formula, symmetry, functional, remark, result
MnCu3In4, I4/mmm, DFT-PBEsol, -, cell volume 261.8 Å³; number of formula units Z 2; volume per atom 16.36 Å³
FrCdAs, P4/nmm, r²SCAN+rVV10, -, cell volume V 192.7 Å³; number of formula units Z 2
2H-stannic sulfide, -, vdW-DF-C09, -, unit cell volume 67.27 Å³; number of atoms in the cell 3
Mn4FeCo7Si4, Amm2, DFT-r2SCAN, -, cell volume (Z = 2) 353.9 Å³
La3Pd2In3, C2/m, DFT-r2SCAN, -, unit cell volume (Z = 2) 426.7 Å³
zinc-blende mercury(II) selenide, -, PET-OMat-S (machine-learned potential), -, cell volume 246.6 Å³; number of atoms in the cell 8
dinickel germanide (Ni2Ge), P6_3/mmc, DFT-PBEsol, -, conventional cell volume (Z = 2) 68.59 Å³; volume per atom 11.43 Å³
Tl2MnSb2S6, C2/m, r²SCAN+rVV10, -, cell volume V 539.9 Å³; number of formula units Z 2
Ba4As2O, Cmce, r²SCAN+rVV10, -, unit-cell volume 911.1 Å³; number of formula units Z 4
Sc3GaN4, P4/mmm, DFT-r2SCAN, -, unit cell volume 87.70 Å³; number of formula units Z 1; volume per atom 10.96 Å³
gallium(II) oxide (GaO), P6_3/mmc, DFT-r2SCAN, -, unit cell volume (8 atoms) 104.1 Å³
ReWS4, P-3m1, PBE+D3(BJ), -, conventional cell volume (Z = 2) 206.2 Å³
Ti3CrMn4, P4/mmm, DFT-r2SCAN, doubtful, unit cell volume (8 atoms) 111.9 Å³
BiMn2SbO6, Cm, PET-OMat-S (machine-learned potential), -, cell volume V (20 atoms) 270.1 Å³
magnesium molybdate (MgMoO4), P3_121, r²SCAN+U, -, conventional cell volume 356.6 Å³; number of formula units Z 3
SrScPt2Ga2, P-3m1, DFT-r2SCAN, -, unit cell volume 124.0 Å³; number of atoms in the cell 6; volume per atom 20.66 Å³
AlGaAs2, Cm, PET-OMat-S (machine-learned potential), -, volume of the conventional unit cell (8 atoms) 189.3 Å³
CoPd2Ni2, I4mm, EAM (force field), -, conventional cell volume 127.3 Å³; number of formula units Z 2
RbBiO2, C2/c, DFT-r2SCAN, -, unit-cell volume (Z = 4) 342.7 Å³
ZrPd5Zn4, P4/mmm, DFT-r2SCAN, -, conventional cell volume 147.6 Å³; number of formula units Z 1
Bi2TeSe2, Pnma, r²SCAN+rVV10, -, cell volume (Z = 4) 628.8 Å³
Mg2SnSiP4, I-4, r²SCAN+rVV10, -, cell volume V 362.7 Å³; number of formula units Z 2; volume per atom 22.67 Å³
Sc3Cu2AuSi3, Amm2, PET-OMAD-S (machine-learned potential), -, volume of the unit cell (18 atoms) 282.2 Å³
VPd6Al, Fm-3m, DFT-r2SCAN, -, volume of the conventional unit cell 465.3 Å³; number of atoms in the cell 32; volume per atom 14.54 Å³